| Crystal | Space group | Method | Optical absorption per unit volume of a small spherical particle in water between 400 and 700 nm [μm²/μm³] | Optical absorption per unit volume of a small spherical particle in water between 700 and 1350 nm [μm²/μm³] |
|---|---|---|---|---|
| Zr-Ni-Cu compound ZrNiCu₄ | No. 216 | r2SCAN meta-GGA | 13 | 5.0 |
| Sc2ZnAl | Fm-3m | r2SCAN meta-GGA | 16 | 3.0 |
| Pd-Ag-Sn compound PdAgSn₂ | No. 164 | r2SCAN meta-GGA | 18 | 2.7 |
| barium bismuth arsenide Ba₄BiAs₂ | No. 122 | r2SCAN+rVV10 | 11 | 7.4 |
| Hf-Ni-Au compound Hf₂NiAu₃ | No. 99 | r2SCAN meta-GGA | 8.5 | 4.7 |
| calcium nickel phosphide CaNi₄P₂ | No. 166 | r2SCAN meta-GGA | 25 | 5.7 |
| Ca-Au-Sn compound Ca₃Au₈Sn | No. 160 | r2SCAN meta-GGA | 23 | 3.9 |
| barium rhodium zinc nitride Ba₂RhZnN | No. 123 | r2SCAN+rVV10 | 29 | 10 |